{"formula": "Ti5Fe4Pd", "sg": "P4/mmm", "xc": "r2SCAN", "g(E_F) [per eV per atom]": 0.66}
{"formula": "AgMn2InSe4", "sg": "I-42m", "xc": "r2SCAN+rVV10", "net magnetization [μB/atom]": 0.0}
{"formula": "zinc pyroarsenate", "sg": "C2/c", "xc": "r2SCAN", "effective electron mass at 17° to the [10−1] direction [m0]": 0.32, "m_e* along b [m0]": 0.34, "effective electron mass at 22° to the [101] direction [m0]": 0.35}
{"formula": "ε-indium sulfide", "case": "(10-10)-oriented surface, 7.6 Å film", "xc": "r2SCAN", "surface ionization energy [eV]": 6.6}
{"formula": "La2Au7Al3", "sg": "P2/m", "case": "neutral Vac(Au) (site 5 of 5), 24-atom cell", "xc": "PBEsol", "density of states within about 0.4 eV of the Fermi energy [states/eV per atom]": 0.493}
{"formula": "α-Bi2SeO5", "sg": "Aem2", "case": "+3% biaxial strain in the (001) plane", "xc": "r2SCAN+D3(BJ)", "min. optical phonon freq. at Γ (imag. as negative) [cm^-1]": 17.20}
{"formula": "C2H14Mn2N2O10P2", "sg": "P1", "xc": "r2SCAN+U+rVV10", "net magnetization [μB/atom]": 0.0}
{"formula": "LaSbO2Se", "sg": "Cmcm", "xc": "r2SCAN", "minimum antimony–oxygen bond distance d_min [Å]": 2.12, "minimum lanthanum–oxygen bond distance d_min [Å]": 2.54, "minimum lanthanum–selenium bond distance d_min [Å]": 3.10}
{"formula": "Sn3GeO8", "sg": "Immm", "case": "holes", "xc": "r2SCAN+SOC", "Seebeck coefficient α for a doping density of 1e+18/cm³ at 900 K [μV/K]": 701, "Seebeck coefficient α for a doping density of 1e+19/cm³ at 900 K [μV/K]": 503, "Seebeck coefficient α for a doping density of 1e+20/cm³ at 900 K [μV/K]": 308, "Seebeck coefficient α for a doping density of 1e+21/cm³ at 900 K [μV/K]": 138}
{"formula": "FeNi4", "sg": "Immm", "xc": "EAM (force field)", "min. optical phonon freq. at Γ (imag. as negative) [cm^-1]": 117.4}
{"formula": "TaMo2W3Al2", "sg": "C2", "xc": "PET-OMat-S (machine-learned potential)", "B_0 [GPa]": 211}
{"formula": "Pb(OH)I", "sg": "Pnma", "case": "C on O's site, in equilibrium with the phases into which the crystal would decompose", "xc": "r2SCAN with HSE06 band edges", "defect formation energy at the valence band maximum (q = +2) [eV]": 1.88, "defect formation energy at the valence band maximum (q = +1) [eV]": 3.42, "defect formation energy at the valence band maximum (q = 0) [eV]": 5.24, "defect formation energy at the valence band maximum (q = -1) [eV]": 7.05}
{"formula": "Sc4Ru2ZnSn", "sg": "R-3m", "xc": "r2SCAN", "real permittivity ε′ at 633 nm": 6.3, "optical dielectric constant (imaginary part, 633 nm)": 14}
{"formula": "Ba2Au4ZnSi3", "sg": "P-4m2", "xc": "r2SCAN", "worst-axis ρ_0λ [×10⁻¹⁶ Ω m²]": 25.4}
{"formula": "V2CoMg", "sg": "F-43m", "xc": "PBEsol", "remark": "doubtful: a reported test of magnetic order or of stability may not show what is said of it", "largest local magnetic moment (spin contribution) [μB]": 1.923}
{"formula": "CaAgZnGa2", "sg": "I-4m2", "xc": "r2SCAN", "principal EFG component V_zz at the Zn site [×10²¹ V/m²]": -0.57, "EFG asymmetry parameter η at the Zn site": 0.00, "magnitude of C_Q(Zn) [MHz]": 1.67, "highest Zn NQR frequency [MHz]": 0.501, "principal EFG component V_zz at the Ga site [×10²¹ V/m²]": -0.29, "EFG asymmetry parameter η at the Ga site": 0.36}